DFT results

At the r²SCAN level, tetragonal MgNiSn (No. 129) shows a mean Bader atomic volume of magnesium of 6.6 Å^3, a mean Bader atomic volume of nickel of 17.0 Å^3 and a mean Bader atomic volume of tin of 31.7 Å^3.

At the r²SCAN+rVV10 level, monoclinic C13H13N3OS (No. 4) shows a mean Bader atomic volume of carbon of 9.8 Å^3, a mean Bader atomic volume of hydrogen of 5.4 Å^3, a mean Bader atomic volume of oxygen of 17.9 Å^3, a mean Bader atomic volume of nitrogen of 12.7 Å^3 and a mean Bader atomic volume of sulfur of 31.7 Å^3.

According to r²SCAN, Rb2TiCl2F4 (C2/m) has a mean Bader atomic volume of rubidium of 26.6 Å^3, a mean Bader atomic volume of titanium of 7.0 Å^3, a mean Bader atomic volume of chlorine of 31.8 Å^3 and a mean Bader atomic volume of fluorine of 16.7 Å^3.

At the r²SCAN level, Sc2SnC (R-3m) shows a mean Bader atomic volume of scandium of 10.9 Å^3, a mean Bader atomic volume of tin of 33.1 Å^3 and a mean Bader atomic volume of carbon of 18.2 Å^3.

At the r²SCAN level, Ho7Rh3 (P63mc) shows a mean Bader atomic volume of holmium of 21.9 Å^3 and a mean Bader atomic volume of rhodium of 32.0 Å^3.

According to r²SCAN, monoclinic Cd2TeO5 (No. 15) has a mean Bader atomic volume of cadmium of 14.8 Å^3, a mean Bader atomic volume of tellurium of 8.6 Å^3 and a mean Bader atomic volume of oxygen of 13.0 Å^3.

According to r²SCAN, orthorhombic Eu2NiPdGa4 (No. 38) has a mean Bader atomic volume of europium of 20.5 Å^3, a mean Bader atomic volume of nickel of 16.2 Å^3, a mean Bader atomic volume of palladium of 21.4 Å^3 and a mean Bader atomic volume of gallium of 19.8 Å^3.

According to r²SCAN, monoclinic Y4ScIn (No. 11) has a mean Bader atomic volume of yttrium of 26.1 Å^3, a mean Bader atomic volume of scandium of 30.0 Å^3 and a mean Bader atomic volume of indium of 44.4 Å^3.